## LaGaF6 (R-3), on the lattice of LaRhF6
PBEsol results
remark: without LO-TO splitting
top zone-centre optical mode: 596 cm⁻¹

## rhombohedral K3Sm3HfS8 (No. 166)
r2SCAN+rVV10 results
remark: 4f levels left out
ΔE_hull: 16 meV atom⁻¹
volumetric mass density: 4.05 g/cm3
DFT+SOC formation energy: -2.087 eV/atom

## orthorhombic ScCo (No. 63)
r2SCAN results
E_form: -0.14 eV/atom

## α-BeH2 (Ibam)
r2SCAN results
first-neighbor distance r(Be–H): 1.43 Å

## tetragonal Nb2Ga3Al3 (No. 115), Nb-site Ta (Ta_Nb), 1 in 8
r2SCAN results
remark: doubtful
ΔE_sub: 0.54 eV

## Tl2MnAs2S5 (Cmce)
r2SCAN results
As 4s-band center vs. VBM (occupied states): -10.97 eV
occupation n_4p per As atom: 2.8
occupation n_3p per S atom: 4.6
S 3p-band center vs. VBM (occupied states): -2.98 eV

## AgVO3 (Cmcm)
HSE06 results
calculated minimum direct energy gap: 2.41 eV
calculated energy gap including spin-orbit interaction: 2.39 eV

## tetragonal NbFe2Ni (No. 123)
r2SCAN results
average interband dielectric loss factor ε″ over the 800–2500 nm band: 30

## SrLaAlGeN4 (I-4)
HSE06 results
E_form: -0.92 eV/atom

## orthorhombic Tl3AlCl6 (No. 36)
r2SCAN+rVV10 shifted to the HSE06 gap results
refractive index extrapolated to infinite wavelength: 1.84
ε_inf: 3.38
refractive index at 589 nm: 1.89
optical birefringence (λ → ∞): 0.025
birefringence at 589 nm: 0.029
Abbe no.: 25

## cubic Fr2TlEuF6 (No. 225)
r2SCAN results
Vzz(Fr): 0.79 ×10²¹ V/m²
EFG asymmetry parameter η at the Fr site: 0.01
Vzz(Tl): -1.63 ×10²¹ V/m²
EFG asymmetry parameter η at the Tl site: 0.01
Vzz(F): 1.27 ×10²¹ V/m²
EFG asymmetry parameter η at the F site: 0.14

## MnAuSe2 (Ibam)
HSE06 results
calculated bandgap: 0.00 eV

## GaSb/AlAsSb (Sb fraction 0.75) interface on a (001) GaSb substrate
HSE06+SOC results
valence band offset Ev(GaSb) − Ev(AlAs0.25Sb0.75): 0.542 eV
calculated band gap of GaSb: 0.589 eV
calculated band gap of AlAs0.25Sb0.75: 1.38 eV

## tetragonal CdZnGe2Sb4 (No. 82)
r2SCAN+rVV10 results
atomic volume: 29.6 Å³/atom

## TaFeRuZn (F-43m)
r2SCAN results
electronic density of states N(EF) with SO coupling: 0.33 per eV per atom
cohesion energy calculated with SO coupling: 5.07 eV/atom

## Zr8Si (I4/mmm)
HSE06 results
calculated bandgap: 0.00 eV